DFT results

Compound & Symmetry & System & Theory & Result & measured \\
\hline
monoclinic Cd$_{2}$Sn$_{2}$AsP$_{3}$ & C2 & - & AMSET without the carriers' screening of phonons (r2SCAN's bands fitted to HSE06's, with spin-orbit coupling) & μ$_{e}$ (AMSET, 300 K) 3559 cm2/V·s; AMSET-calculated power factor (PF) at 300 K, maximised over electron concentration 7.4 μW/(cm K²); AMSET-predicted Seebeck coefficient α at 300 K for 10¹⁹ cm⁻³ electron doping -60 μV K⁻¹; maximum figure of merit zT under electron doping at 300 K using an assumed lattice thermal conductivity 0.19; AMSET electron mobility along the second-best axis at 300 K 3570 cm2/V·s; intrinsic electron–polar-phonon scattering rate at 300 K 5.9 per ps & - \\
tetragonal zinc germanium nitride & I$\bar{4}$2d & temperature: 300, carriers: electrons, doping: 19 & AMSET in r2SCAN with spin-orbit coupling & μ$_{e}$ (AMSET, 300 K) 1244 cm2/V·s; AMSET-predicted Seebeck coefficient α at 300 K for 10¹⁹ cm⁻³ electron doping -103 μV K⁻¹; AMSET-calculated power factor (PF) at 300 K, maximised over electron concentration 5.8 μW/(cm K²) & ZnGeN2 (phase not stated): electron mobility 17 cm²/(V s) (298 K, Hall mobility, highest among MOCVD films on sapphire, unintentional n-type 2e18-2e19 cm-3) \\